Calculated properties

* NpCdPb2O6 (P21/c, #14): r²SCAN+U formation energy from the elements -2.0 eV per atom
* GaZnMg3 (C2/m, #12): r²SCAN formation energy from the elements -0.1 eV per atom
* Ir5WV2 (Pbam, #55): r²SCAN formation energy from the elements -0.4 eV per atom
* ordered Nb0.5Ta0.5W2 (Cmmm, #65): GGA-PBEsol formation energy from the elements -0.1 eV per atom
* BiSrPO6 (P312, #149): r²SCAN+D3(BJ) formation energy from the elements -2.0 eV per atom
* TaCaBa2S6 (C2/m, #12): OFR2 formation energy from the elements -1.7 eV per atom
* Bi2LaIn2Ag (P-3m1, #164): HSE06 (remark: doubtful: it includes the strain energy of another functional's geometry) formation energy from the elements -0.2 eV per atom
* U3CoCs2O12 (R-3m, #166): r²SCAN+U formation energy from the elements -2.6 eV per atom
* Al4AuCaGe2 (R-3m, #166): HSE06 formation energy from the elements -0.4 eV per atom
* Bi4LaCs5Te10 (Cmcm, #63): r²SCAN+rVV10 formation energy from the elements -0.9 eV per atom
* GaRh3B (P63/mmc, #194): r²SCAN formation energy from the elements -0.4 eV per atom
* orthorhombic ZrSrO3 (Pnma, #62): PBE0 formation energy from the elements -3.4 eV per atom; vs experiment: formation enthalpy -1767.3 kJ/mol (298 K)
* Sn4MgBi8Ca3O24 (R3, #146), no spin: HSE06 formation energy from the elements -1.6 eV per atom
* RhV2C (P63/mmc, #194): r²SCAN formation energy from the elements -0.5 eV per atom
* W3NpK2O12 (R-3m, #166): r²SCAN+U formation energy from the elements -2.5 eV per atom
* NiCoPt6Fe4 (P4/mmm, #123), 1 + 1 superlattice: r²SCAN formation energy from the elements -0.3 eV per atom
* Pb2Cu3Cl8 (C2/m): r²SCAN+rVV10 formation energy from the elements -1.0 eV per atom
* SnCoCu2S4 (I-42m, #121): r²SCAN formation energy from the elements -0.5 eV per atom
* Sn2Ni2Au (Pmma, #51): TM (remark: doubtful: it includes the strain energy of another functional's geometry) formation energy from the elements -0.3 eV per atom
* Sc2AgNaO4 (P-3m1, #164): r²SCAN+rVV10 formation energy from the elements -2.9 eV per atom
* AlCu2IrSc4 (R-3m, #166): r²SCAN formation energy from the elements -0.6 eV per atom
* GaFeZr4 (P4/mcc, #124): PET-OMat-S (machine-learned potential) formation energy from the elements -0.3 eV per atom
* Cu3Pt4W (I4/mmm, #139): GGA-PBEsol formation energy from the elements -0.2 eV per atom
* VBSeS3 (C2/m, #12): r²SCAN+rVV10 formation energy from the elements -0.6 eV per atom